Task: estimate the PBE result for zircon-type hafnium silicate (P = 3 GPa) (remark: doubtful).
Answer: effective mass of electrons 3.62 m_0

Task: estimate the r2SCAN+rVV10 result for HfZrO4 (I-4m2).
Answer: effective mass of electrons 0.67 m_0

Task: estimate the r2SCAN result for RhPS (P2_13).
Answer: effective mass of electrons 1.51 m_0

Q: What does RPBE give for Al3P2Sb (I-4m2) ((001) biaxial strain, ε∥ = +1.6%, ε⊥ = 0)?
A: The effective mass of electrons is 0.37 m_0.

Q: What does r2SCAN give for Ba2AsCl (R-3m) (same cell size and shape as Ba2PCl)?
A: The effective mass of electrons is 0.45 m_0.

Task: estimate the LDA result for β-cristobalite SiO2 (I-42d).
Answer: effective mass of electrons 0.55 m_0
In the lab, SiO2 (amorphous) shows an electron mass of 0.5 m_e (film, tunnelling effective mass, thermally grown thin oxide, Fowler-Nordheim tunnelling).

Task: estimate the revPBE+D3(BJ) result for Al2AsSb (R3m).
Answer: effective mass of electrons 0.12 m_0

Task: estimate the LDA result for Cu3ScGa2O6 (C2/m).
Answer: effective mass of electrons 0.58 m_0

Task: estimate the r2SCAN+rVV10 result for Ga4P4Se3S13 (P1).
Answer: effective mass of electrons 1.05 m_0

Q: What does r2SCAN give for vacancy-ordered double perovskite Cs2SnCl6 (Fm-3m)?
A: The effective mass of electrons is 0.60 m_0.

Task: estimate the PBEsol result for Zr3HfS8 (P1).
Answer: effective mass of electrons 0.71 m_0

Q: What does r2SCAN+rVV10 give for Pd2ICl3 (P1)?
A: The effective mass of electrons is 0.60 m_0.

Task: estimate the vdW-DF-cx result for rock-salt strontium sulfide.
Answer: effective mass of electrons 0.38 m_0

Task: estimate the rev-vdW-DF2 result for Al2GaN3 (I4/mmm) (+3% axial strain along [100] at fixed cross-section) (remark: doubtful).
Answer: effective mass of electrons 0.35 m_0

Q: What does LDA (VWN) give for antifluorite lithium telluride (uniaxial [111] strain of +1.2%)?
A: The effective mass of electrons is 0.35 m_0.

Task: estimate the r2SCAN result for Zn6SiO8 (I-42m).
Answer: effective mass of electrons 0.30 m_0

Task: estimate the r2SCAN result for HgF2 (mercuric fluoride) (Fm-3m).
Answer: effective mass of electrons 0.32 m_0

Q: What does r2SCAN give for Mg2ZnN2 (P-3m1)?
A: The effective mass of electrons is 0.15 m_0.

Q: What does PBEsol give for InI (indium(I) iodide) (Cmcm) (P = 1 GPa)?
A: The effective mass of electrons is 0.16 m_0.

Task: estimate the r2SCAN+rVV10 result for AgPt3Zr2Sb3 (Imm2).
Answer: effective mass of electrons 0.74 m_0

Task: estimate the r2SCAN+rVV10 result for Tl2ICl (P4/mmm).
Answer: effective mass of electrons 0.37 m_0

Task: estimate the PBEsol result for BN (F-43m).
Answer: effective mass of electrons 0.38 m_0

Task: estimate the r2SCAN result for Ba2FeTaO6 (R-3m).
Answer: effective mass of electrons 10.66 m_0

Task: estimate the r2SCAN result for rock-salt BaS (Fm-3m) (-0.75% biaxial strain in the (111) plane).
Answer: effective mass of electrons 0.44 m_0